First-principles data

Calculations on ScAl2Ge2 (No. 164) with r²SCAN yield a cell volume V of 95.80 Å³ and a number of atoms in the cell of 5.